Ti2WB6 (P6/mmm) | DFT (r2SCAN) | volume 9 Å³/atom